Computed values

Within strained cells' stresses (r2SCAN), Al1 Ga12 In1 N14 in P3 is found to have a longitudinal modulus, as AMSET was given it of 338 GPa.